First-principles data

formula; space group; theory; result
Pd6AgAu5; Cmmm; r2SCAN; "interband contribution to ε_2 at 0.5 eV 30; interband contribution to ε_2 at 0.75 eV 23; interband contribution to ε_2 at 1 eV 23; interband contribution to ε_2 at 1.25 eV 26; interband contribution to ε_2 at 1.5 eV 25; interband contribution to ε_2 at 2 eV 15"
Y6C2O2N; #12; r2SCAN; "interband contribution to ε_2 at 0.5 eV 14; interband contribution to ε_2 at 0.75 eV 13; interband contribution to ε_2 at 1 eV 7.9; interband contribution to ε_2 at 1.25 eV 6.0; interband contribution to ε_2 at 1.5 eV 5.5; interband contribution to ε_2 at 2 eV 6.5"
Lu8Te; P-62m; r2SCAN; "interband contribution to ε_2 at 3 eV 12; interband contribution to ε_2 at 5 eV 5.2"
Nb3Mo2Au; P4/mmm; r2SCAN; "interband contribution to ε_2 at 3 eV 21; interband contribution to ε_2 at 5 eV 15"
ZrFeGa; #74; r2SCAN; "interband contribution to ε_2 at 0.5 eV 50; interband contribution to ε_2 at 0.75 eV 45; interband contribution to ε_2 at 1 eV 35; interband contribution to ε_2 at 1.25 eV 28; interband contribution to ε_2 at 1.5 eV 25; interband contribution to ε_2 at 2 eV 20"
TlMnSe2; R-3m; r2SCAN; "interband contribution to ε_2 at 0.5 eV 42; interband contribution to ε_2 at 0.75 eV 24; interband contribution to ε_2 at 1 eV 12; interband contribution to ε_2 at 1.25 eV 10; interband contribution to ε_2 at 1.5 eV 6.9; interband contribution to ε_2 at 2 eV 7.3"
Ba2Au4SnSb3; #115; r²SCAN+rVV10; "interband contribution to ε_2 at 0.5 eV 73; interband contribution to ε_2 at 0.75 eV 33; interband contribution to ε_2 at 1 eV 22; interband contribution to ε_2 at 1.25 eV 13; interband contribution to ε_2 at 1.5 eV 13; interband contribution to ε_2 at 2 eV 16"
CaPd14Bi; #123; r2SCAN; "interband contribution to ε_2 at 3 eV 10; interband contribution to ε_2 at 5 eV 5.9"
WNi6Rh; I4/mmm; r2SCAN; "interband contribution to ε_2 at 0.5 eV 96; interband contribution to ε_2 at 0.75 eV 70; interband contribution to ε_2 at 1 eV 64; interband contribution to ε_2 at 1.25 eV 54; interband contribution to ε_2 at 1.5 eV 49; interband contribution to ε_2 at 2 eV 34"
Ca2PtB10; #55; r2SCAN; "interband contribution to ε_2 at 3 eV 10; interband contribution to ε_2 at 5 eV 5.8"
La6OsPt2Cl3; C2/m; r²SCAN+rVV10; "interband contribution to ε_2 at 3 eV 8.5; interband contribution to ε_2 at 5 eV 7.0"
Pd4Au5Zn; #123; r2SCAN; "interband contribution to ε_2 at 3 eV 10; interband contribution to ε_2 at 5 eV 5.2"
Au7ZnIn2Sb2; #139; r2SCAN; "interband contribution to ε_2 at 0.5 eV 98; interband contribution to ε_2 at 0.75 eV 66; interband contribution to ε_2 at 1 eV 57; interband contribution to ε_2 at 1.25 eV 42; interband contribution to ε_2 at 1.5 eV 27; interband contribution to ε_2 at 2 eV 17"
LaCuBi2; #129; r²SCAN+rVV10; "interband contribution to ε_2 at 0.5 eV 43; interband contribution to ε_2 at 0.75 eV 17; interband contribution to ε_2 at 1 eV 12; interband contribution to ε_2 at 1.25 eV 11; interband contribution to ε_2 at 1.5 eV 13; interband contribution to ε_2 at 2 eV 18"
TaTeS; #11; r²SCAN+rVV10; "interband contribution to ε_2 at 0.5 eV 25; interband contribution to ε_2 at 0.75 eV 21; interband contribution to ε_2 at 1 eV 19; interband contribution to ε_2 at 1.25 eV 16; interband contribution to ε_2 at 1.5 eV 12; interband contribution to ε_2 at 2 eV 7.0"
YMg2Sn3; #65; r2SCAN; "interband contribution to ε_2 at 0.5 eV 97; interband contribution to ε_2 at 0.75 eV 54; interband contribution to ε_2 at 1 eV 40; interband contribution to ε_2 at 1.25 eV 31; interband contribution to ε_2 at 1.5 eV 24; interband contribution to ε_2 at 2 eV 17"
Tl3RhO6; R-3; r2SCAN; "interband contribution to ε_2 at 3 eV 5.4; interband contribution to ε_2 at 5 eV 4.5"
Ca2In2Ga; #12; r2SCAN; "interband contribution to ε_2 at 3 eV 13; interband contribution to ε_2 at 5 eV 4.8"
Mg2Ru2Ga; P4/mbm; r2SCAN; "interband contribution to ε_2 at 3 eV 11; interband contribution to ε_2 at 5 eV 9.3"
Ho5Si3C; #193; r2SCAN; "interband contribution to ε_2 at 0.5 eV 28; interband contribution to ε_2 at 0.75 eV 17; interband contribution to ε_2 at 1 eV 27; interband contribution to ε_2 at 1.25 eV 26; interband contribution to ε_2 at 1.5 eV 15; interband contribution to ε_2 at 2 eV 14"
ScCoCuSi2; #119; r2SCAN; "interband contribution to ε_2 at 3 eV 14; interband contribution to ε_2 at 5 eV 9.7"
UCoGa5; #123; r2SCAN; "interband contribution to ε_2 at 3 eV 17; interband contribution to ε_2 at 5 eV 11"
Ca4Pt3; #166; r2SCAN; "interband contribution to ε_2 at 3 eV 7.5; interband contribution to ε_2 at 5 eV 4.3"
Yb2Sn; #194; r2SCAN; "interband contribution to ε_2 at 3 eV 11; interband contribution to ε_2 at 5 eV 7.1"